At the PBE0 level, Mg7Si4O14(OH)2 (C2) shows a volume of the unit cell (Z = 2) of 540.0 Å³.
At the r²SCAN level, Mn₂TaWN₄ (Pmmn, No. 59) shows a volume of the unit cell of 163.0 Å³, a number of atoms in the cell of 16 and a volume per atom of 10.19 Å³.
According to GGA-PBE, Ir has a volume of the unit cell (4 atoms) of 57.92 Å³ and a volume per atom of 14.48 Å³.
At the r²SCAN+rVV10 level, BaReCl₆ (R3̄, No. 148) shows a volume of the unit cell (hexagonal axes) of 665.3 Å³ and a number of atoms in the cell of 24.
At the r²SCAN level, Ta₂NbMoCo₂ (Fmm2, No. 42) shows a volume of the unit cell of 359.1 Å³ and a number of formula units Z of 4.
According to GGA-PBE, Tm4Mn3Al16 (P4/mmm) has a volume of the unit cell of 411.9 Å³ and a number of formula units Z of 1.
According to MACE-MPA-0 (machine-learned potential), FeCoB₂ (Imma, No. 74) has a volume of the unit cell (16 atoms) of 124.1 Å³.
According to r²SCAN, defect chalcopyrite ZnAl₂Te₄ has a volume of the unit cell (14 atoms) of 435.1 Å³.
According to GGA-PBEsol, Sc2AuAl3 (P3m1) has a volume of the unit cell of 107.9 Å³ and a number of atoms in the cell of 6.
At the r²SCAN level, Pb₂SnSTe₂ (P3̄m1, No. 164) shows a volume of the unit cell (6 atoms) of 186.9 Å³.
At the GGA-PBEsol level, RbTbS2 (R-3m) shows a volume of the unit cell (hexagonal axes, Z = 3) of 319.7 Å³ and a volume per atom of 26.64 Å³.
At the r²SCAN+rVV10 level, PrSm₃S₆ (P2₁/m, No. 11) shows a volume of the unit cell of 496.4 Å³ and a number of formula units Z of 2.
At the PBE+D3(BJ) level, Cd₂AsCl (P3m1, No. 156) shows a volume of the unit cell (4 atoms) of 117.1 Å³.
According to PBE+D3(BJ), TaWMo₂Se₈ (P6̄m2, No. 187) has a volume of the unit cell of 241.9 Å³ and a number of formula units Z of 1.
According to HSE, ScGaAl₂N₄ (Cmmm, No. 65) has a volume of the unit cell of 149.2 Å³ and a number of formula units Z of 2.
According to GGA-PBEsol, In₂SiSTe₂ (Fmm2, No. 42) has a volume of the unit cell of 657.5 Å³ and a number of formula units Z of 4.
At the r²SCAN+U level, LiCo2F7 (C2/c) shows a volume of the unit cell (Z = 4) of 434.0 Å³ and a volume per atom of 10.85 Å³.
According to OFR2, MoNi2Al (P63/mmc) has a volume of the unit cell (8 atoms) of 101.8 Å³.
According to r²SCAN, Sr₂Si₂S₅O (I4/mmm, No. 139) has a volume of the unit cell of 368.2 Å³ and a number of formula units Z of 2.
At the GGA-PBEsol level, Cu6InGa (P-6m2) shows a volume of the unit cell of 102.7 Å³ and a number of formula units Z of 1.
According to r²SCAN+rVV10, CdAlSbTe (R3m, No. 160) has a volume of the unit cell (hexagonal axes) of 378.7 Å³ and a number of atoms in the cell of 12.
At the LDA level, Ti3Al (P63/mmc) shows a volume of the unit cell (8 atoms) of 124.6 Å³.
According to r²SCAN, Pt₄Au (I4/m, No. 87) has a volume of the unit cell (Z = 2) of 157.1 Å³.
According to r²SCAN, KIrF₅ (C2/c, No. 15) has a volume of the unit cell (Z = 4) of 427.3 Å³.
According to r²SCAN, CaSn₂Te₃ (P3̄m1, No. 164) has a volume of the unit cell of 197.0 Å³, a number of formula units Z of 1 and a volume per atom of 32.83 Å³.
According to r²SCAN+rVV10, CuIrTe₄ (P2/m, No. 10) has a volume of the unit cell (6 atoms) of 146.1 Å³.
At the r²SCAN+D3(BJ)-ATM level, C20H12N4S4 (C2/c) shows a volume of the unit cell of 1763 Å³ and a number of atoms in the cell of 160.
At the HSE level, SrGaP (Pnma) shows a volume of the unit cell of 291.2 Å³ and a number of atoms in the cell of 12.
According to GFN1-xTB (tight binding), SiGe (Pm) has a volume of the unit cell of 277.4 Å³, a number of atoms in the cell of 12 and a volume per atom of 23.12 Å³.
At the r²SCAN level, ScMn6AlGe5 (P-6m2) shows a volume of the unit cell of 185.9 Å³ and a number of atoms in the cell of 13.
According to GGA-PBEsol, L21 FeCo₂Ge has a volume of the unit cell of 180.4 Å³ and a number of formula units Z of 4.
According to GGA-PBEsol, CaZn₂As₂ (P4/nmm, No. 129) has a volume of the unit cell (10 atoms) of 199.7 Å³.